1. SnIn₂SrBr₆ (R3, rhombohedral): r2SCAN+rVV10 calculated energy band gap 2.82 eV
2. La4IrO7 (C2/m): r2SCAN meta-GGA V/N 15.5 A^3/atom
3. AgTeS₂O₈ (C2/m, monoclinic): r2SCAN+rVV10 distance to the convex hull 104 meV per atom, cohesive energy 3.96 eV atom⁻¹, density 4.29 g cm⁻³, DFT+SOC formation energy -1.072 eV atom⁻¹
4. YNaBr₄ (P2/c, monoclinic): an estimate of Ce³⁺'s light (r2SCAN+U ΔSCF and a learned potential's force constants, scaled to measurement) estimated Ce³⁺ 5d→4f emission energy 3.40 eV
5. La2MoO6 (P21/c), (010) surface: r2SCAN meta-GGA E_surf 0.74 J m-2
6. AlZnF₅ (Immm, orthorhombic): r2SCAN meta-GGA me* along a 0.54 m₀, electron m* (∥ c) 0.59 m₀, effective mass of electrons along the crystallographic b axis 0.61 m₀
7. zinc telluride, tantalum at the zinc position (Ta_{Zn}): r2SCAN+rVV10 with HSE06 band edges (2+/+) charge transition level above the VBM 0.22 eV, (2+/+) charge transition level below the CBM 2.10 eV, (+/0) charge transition level above the VBM 1.65 eV, (+/0) charge transition level below the CBM 0.67 eV
8. Sn₂Pt₅Ba (Immm, orthorhombic): r2SCAN meta-GGA 450 nm reflectance 53 %, 550 nm reflectance 62 %, 633 nm reflectance 61 %, 650 nm reflectance 61 %
9. Ga₄RhSc₅ (P4/mmm, tetragonal): r2SCAN meta-GGA interband ε2 at 3 eV 15, interband ε2 at 5 eV 9.4
10. film of R3̄m PdCoO₂(0001) on P4/mmm Ca₃BN₃(110): r2SCAN+rVV10 minimum atom–atom distance between film and substrate 2.21 angstrom, potential step due to the interface dipole 2.91 eV
11. strontium hexafluorogermanate (R3̄, rhombohedral): r2SCAN meta-GGA electron DOS mass mde 0.64 m₀, Nc at room temperature 1.3e+19 per cm³, ΔE to next CB 3.38 eV, mh* 15 m₀, hole DOS mass mdh 23 m₀, effective density of states for holes at room temperature 2.8e+21 per cm³
12. Cu₂RuSc₈ (C2/m, monoclinic): r2SCAN+SOC enthalpy of formation -0.29 eV atom⁻¹
13. CaZn2N2 (P-3m1), (01-11) surface, ending in N over CaZn2, from the bulk band edges: r2SCAN meta-GGA conduction band minimum below the vacuum level 2.02 eV
14. CdAl4P4Se (R3m), electrons: r2SCAN+SOC 900 K Seebeck coefficient when doped to 1e+18 carriers per cubic centimeter -616 uV/K, 900 K Seebeck coefficient when doped to 1e+19 carriers per cubic centimeter -419 uV/K, 900 K Seebeck coefficient when doped to 1e+20 carriers per cubic centimeter -226 uV/K, 900 K Seebeck coefficient when doped to 1e+21 carriers per cubic centimeter -70 uV/K
15. ZnScGaO4 (R3m), electrons: r2SCAN+SOC 300 K Seebeck coefficient when doped to 1e+18 carriers per cubic centimeter -364 uV/K, 300 K Seebeck coefficient when doped to 1e+19 carriers per cubic centimeter -178 uV/K, 300 K Seebeck coefficient when doped to 1e+20 carriers per cubic centimeter -52 uV/K
16. spinel Rh₂CuS₄ (Fd3̄m, cubic): r2SCAN meta-GGA unscreened Drude plasma energy 1.88 eV, opaque-surface solar absorptance α_sol 60 %, visible light transmittance of a 10 nm film 30 %, average imaginary part of the interband relative permittivity (800–2500 nm) 8.0